First-principles data

According to r2SCAN+U, FeMn₂O₆ (P4₂/mnm, No. 136) has a cell volume V (Z = 2) of 170.8 Å³.
At the r²SCAN level, TaON (Pbca, No. 61) shows a cell volume V of 291.4 Å³, a number of atoms in the cell of 24 and a volume per atom of 12.14 Å³.
According to r2SCANh, Rb₂TeS₄ (C2/m, No. 12) has a cell volume V (Z = 2) of 418.0 Å³ and a volume per atom of 29.86 Å³.
At the PET-OMAD-S (machine-learned potential) level, B2 TiZn (Pm-3m) shows a cell volume V of 29.76 Å³, a number of atoms in the cell of 2 and a volume per atom of 14.88 Å³.